Pt2Co2SiSn3 (space group Pm) by PBEsol => unit cell volume 135.9 Å³, number of formula units Z 1
YLiTe2 (space group I41/amd) by HSE06 => volume of the unit cell 459.2 Å³, number of atoms in the cell 16, volume per atom 28.70 Å³
Nb2O5 (niobium(V) oxide) (space group I4/mmm) by PBE => cell volume 269.5 Å³, number of atoms in the cell 14
B2AlP3 (space group P3m1) by LDA => cell volume V (Z = 2) 167.3 Å³, volume per atom 13.94 Å³
Na5RbP2 (space group P3m1) by PET-OMat-S (machine-learned potential) => volume of the conventional unit cell (8 atoms) 222.2 Å³
InF3 (indium(III) fluoride) (space group Pm-3m) by MACE-MPA-0 (machine-learned potential) => cell volume (4 atoms) 74.45 Å³, volume per atom 18.61 Å³
Ag4Ba4Li2K2Po3Te9 (space group Pmm2) by r²SCAN => cell volume (24 atoms) 770.6 Å³
Sn3Ti5Li (space group Cmcm) by PBE => unit cell volume (36 atoms) 654.8 Å³
Sr2NiMoO6 (strontium nickel molybdate) (space group I4/m) by PBEsol+U (remark: not the ground state) => cell volume V 242.5 Å³, number of formula units Z 2, volume per atom 12.13 Å³
Pd2Pt3Fe4 (space group C2/m) by r²SCAN+rVV10 => unit cell volume 249.8 Å³, number of formula units Z 2
Co8TiSc3 (space group R3m) by r²SCAN => cell volume V (hexagonal axes, 36 atoms) 480.6 Å³
RuMoV (space group P4/nmm) by r²SCAN => unit cell volume (6 atoms) 85.26 Å³, volume per atom 14.21 Å³
Ge3Sn3C2 (space group Cm) by r²SCAN => unit cell volume (16 atoms) 325.9 Å³
Cu3Co5Fe2 (space group P3m1) by SevenNet-0 (machine-learned potential) => volume of the conventional unit cell 112.7 Å³, number of atoms in the cell 10
HgCdTe2 (space group Pmc21) by r²SCAN => conventional cell volume (8 atoms) 283.6 Å³
V2Co (space group Fm-3m) by PET-OMat-S (machine-learned potential) => unit cell volume 170.2 Å³, number of atoms in the cell 12
PbAg2Li (space group Fm-3m) by r²SCAN => unit cell volume (Z = 4) 312.8 Å³
Al5Co4Si3 (space group P-43m) by HSE06 => unit cell volume 163.7 Å³, number of formula units Z 1
Al3YLu2 (space group P-3m1) by r²SCAN => cell volume (6 atoms) 132.1 Å³
delta-Sb2Te by HSE06+D3(BJ) => unit cell volume (Z = 3) 266.3 Å³, volume per atom 29.59 Å³
ZnSnO2 (space group P4mm) by r²SCAN+rVV10 => unit cell volume 66.67 Å³, number of atoms in the cell 4
Hf2SSe2Te (space group P3m1) by r²SCAN+rVV10 => volume of the unit cell 154.9 Å³, number of atoms in the cell 6, volume per atom 25.81 Å³
ZnBa3N2O (space group P4/mmm) by PBEsol => volume of the unit cell (Z = 1) 149.7 Å³
CdO (cadmium(II) oxide) (space group P4/nmm) by PBEsol+D3(BJ) => conventional cell volume 50.18 Å³, number of atoms in the cell 4
Cs2B3C13 (space group P6/mmm) by r²SCAN => unit cell volume (Z = 2) 547.2 Å³, volume per atom 15.20 Å³
RbNiBr3 (rubidium nickel tribromide) (space group Pm-3m) by r²SCAN => cell volume V (Z = 1) 135.8 Å³, volume per atom 27.16 Å³
SnCrCsSe4 (space group Pm) by r²SCAN+rVV10 => cell volume V (7 atoms) 212.5 Å³, volume per atom 30.35 Å³
Sr8S2TeSe5 (space group Immm) by MACE-MPA-0+D3(BJ) (machine-learned potential) => unit cell volume 960.5 Å³, number of formula units Z 2, volume per atom 30.02 Å³
SnAu3Ag (space group C2/c) by PBEsol => unit cell volume 361.2 Å³, number of atoms in the cell 20
CdZr2C (space group P63/mmc) by HSE06 => volume of the unit cell 146.7 Å³, number of atoms in the cell 8
cubic Laves phase yttrium dialuminide by MS2 => unit cell volume (Z = 8) 481.9 Å³
MoHfN (space group P3m1) by PBEsol => unit cell volume 40.36 Å³, number of atoms in the cell 3